Computed values

Crystal, Symmetry, Functional, Result
La2GeI2, R-3m, PET-MAD-S 1.6+D3(BJ) (machine-learned potential), unit cell volume (hexagonal axes) 558.8 Å³; number of formula units Z 3
BaSrAg2Au2Sn2Se8, P2, r2SCAN, unit-cell volume 457.5 Å³; number of atoms in the cell 16
K4PdSn4, C2/c, r2SCAN, conventional cell volume (36 atoms) 1273 Å³
LaZn5, P6/mmm, PET-MAD-S 1.6 (machine-learned potential), cell volume V (Z = 1) 106.2 Å³
TaSeS, P3m1, LDA, unit cell volume (3 atoms) 56.85 Å³; volume per atom 18.95 Å³
FeCo3Ni2, C2/m, PET-OMat-S (machine-learned potential), unit-cell volume 131.6 Å³; number of formula units Z 2; volume per atom 10.96 Å³
HfNbCrN3, C2, r2SCAN, unit cell volume (Z = 2) 127.1 Å³; volume per atom 10.59 Å³
rock-salt tantalum nitride, -, r2SCAN, unit-cell volume 84.96 Å³; number of formula units Z 4; volume per atom 10.62 Å³
Li2SiO3 (lithium metasilicate), Cmc2_1, PBE+D3, conventional cell volume (24 atoms) 232.8 Å³
USbSe, P4/nmm, PBE, unit-cell volume 151.3 Å³; number of atoms in the cell 6
BaGa2Sn4, Cmmm, r2SCAN, volume of the unit cell 388.1 Å³; number of atoms in the cell 14
LiGdHg22Cd8S32, P-42m, r2SCAN+rVV10, unit cell volume (64 atoms) 1626 Å³; volume per atom 25.41 Å³
SrMgCr2O8, I-4m2, SCAN+rVV10, unit-cell volume (Z = 2) 320.1 Å³; volume per atom 13.34 Å³
ZrNbF6, Fm-3m, r2SCAN+rVV10, unit cell volume 570.8 Å³; number of formula units Z 4; volume per atom 17.84 Å³
Ni4Sn7As6, R-3, r2SCAN, unit cell volume (hexagonal axes) 1019 Å³; number of atoms in the cell 51
HgZnTe2, P6_3mc, LDA, conventional cell volume 238.7 Å³; number of formula units Z 2; volume per atom 29.84 Å³
Pt5Ni, Pm, EAM (force field), unit cell volume (6 atoms) 86.55 Å³
TaWC2, Imm2, PBEsol, volume of the unit cell (16 atoms) 172.3 Å³; volume per atom 10.77 Å³
MgZnF4, Cmmm, PBEsol+D3(BJ), cell volume V 133.7 Å³; number of atoms in the cell 12
Hf2GeSi3N8, Cm, PBE, unit cell volume 305.1 Å³; number of formula units Z 2
Au5BiS4, P-1, PET-MAD-S 1.6 (machine-learned potential), cell volume (Z = 1) 237.8 Å³
B2 MgAu, Pm-3m, RPBE, unit cell volume 37.31 Å³; number of atoms in the cell 2
Cr2NbSbO8, Imm2, r2SCAN, cell volume 260.4 Å³; number of atoms in the cell 24
Mn8Sn, I4/mmm, HSE06, cell volume V (18 atoms) 203.4 Å³; volume per atom 11.30 Å³
SnGeAs2, I-42d, AM05, cell volume 387.1 Å³; number of formula units Z 4
MnFe3Co4, Im-3m, r2SCAN, conventional cell volume (Z = 2) 184.0 Å³
AlGa3N3P, Cm, r2SCAN+D3(BJ)-ATM, conventional cell volume (Z = 2) 209.2 Å³
LaCoGa2, Cmcm, PBEsol, unit cell volume 303.7 Å³; number of atoms in the cell 16
Li2RhO3 (lithium rhodate(IV)), C2/m, r2SCAN, volume of the conventional unit cell 212.4 Å³; number of atoms in the cell 24; volume per atom 8.850 Å³
Ta4GaB, P4/mcc, LDA, unit cell volume 176.1 Å³; number of atoms in the cell 12
MgCdSe2, P-4m2, PBEsol, unit cell volume 108.6 Å³; number of formula units Z 1
SO3 (sulfur trioxide), Ama2, r2SCAN+D3(BJ), conventional cell volume 199.8 Å³; number of atoms in the cell 16